crystal  space group  theory  E_above_hull [meV/atom]  D$_{calc}$ [g/cc]
SrFe(PO$_{4}$)F$_{2}$  No. 14  r2SCAN+U  0.0  4.19